Computed values

Crystal & Space group & Case & Theory & Result \\
\hline
orthorhombic IrLaSe3 & No. 62 & - & r²SCAN & band centre from the valence band top (filled shells, Se 4p) -3.49 eV \\
monoclinic Mn5O16Ti3 & No. 8 & - & HSE06 & calculated least direct gap 3.34 eV \\
orthorhombic Au2GaZn2 & No. 59 & - & r²SCAN & volume 18 Å³/atom \\
Sc3VO7 & C2221 & - & r2SCAN + SOC & undoped Seebeck coefficient (a, 900 K) 839 μV/K; undoped Seebeck coefficient (b, 900 K) 549 μV/K; undoped Seebeck coefficient (c, 900 K) -609 μV/K \\
cubic ordered AlSb0.75As0.25 & No. 215 & Sb 3d5/2 core electrons & HSE06 & binding energy from the valence band top 524.48 eV \\
tetragonal AsFeMn & - & (110) facet, outermost layer half a plane of Fe, subsurface MnAs & r²SCAN & outer atoms move out from slab middle (Fe) -0.49 Å \\
tetragonal Cl2CsCuF & No. 139 & - & r2SCAN+U+rVV10 & mean Bader basin volume (Cs) 34.2 Å³; mean Bader basin volume (Cu) 11.5 Å³; mean Bader basin volume (Cl) 26.5 Å³; mean Bader basin volume (F) 17.3 Å³ \\
MgTi2Pt2CuZn2 & P-4m2 & - & r²SCAN & quadrupole coupling size (Ti) 0.617 MHz; highest NQR line (Ti) 0.129 MHz; field gradient Vzz (Cu) 1.10 ×10²¹ V/m²; field gradient's asymmetry (Cu) 0.00; quadrupole coupling size (Cu) 5.86 MHz; highest NQR line (Cu) 2.93 MHz \\
monoclinic Br6Pb2Pd & No. 14 & - & r2SCAN+rVV10 & bulk modulus 28 GPa \\
hexagonal La3Mg3NiPd2 & No. 189 & - & PBEsol & formation energy -0.5 eV/atom \\
orthorhombic Cs2O4SiZn & No. 36 & - & r²SCAN & mean Bader charge (Cs) 0.86 e; mean Bader charge (Zn) 1.29 e; mean Bader charge (Si) 3.29 e; mean Bader charge (O) -1.58 e \\
cubic B6Ba & No. 221 & (110) facet, outermost layer half a plane of BaB2, subsurface 2 B & r²SCAN & surface energy 2.3 J/m2 \\
tetragonal ordered ScGa0.5Al0.5 & No. 123 & - & r²SCAN & resistivity times mean free path along worst axis 19.8 ×10⁻¹⁶ Ω m² \\
normal spinel Al2MgO4 & - & (100) facet & r²SCAN & surface ionization energy 6.5 eV \\
monoclinic BiCuMo3O12 & No. 14 & - & r²SCAN & density 4.31 g/cm³; energy above competing phases 58 meV/atom; cohesive energy 5.09 eV/atom \\
orthorhombic BaLi2Si & No. 59 & - & r²SCAN & resistivity times mean free path along worst axis 298 ×10⁻¹⁶ Ω m² \\